Calculated properties

Q: What does HSE12 give for VPd [#51] (+1.5% uniaxial strain along [100], other dimensions held)?
A: The lowest optical phonon at the zone centre (negative if imaginary) is -351.2 cm⁻¹.

Task: estimate the DFT (r2SCAN) result for Ba4Sn2F [I4/mmm].
Answer: mean Bader basin volume (Ba) 32.2 Å³, mean Bader basin volume (Sn) 62.9 Å³ and mean Bader basin volume (F) 15.6 Å³